{"compound": "cubic sodium palladium oxide (NaPd3O4)", "space_group": "Pm-3n", "method": "r2SCAN", "conventional cell volume [Å³]": 181.9, "number of formula units Z": 2}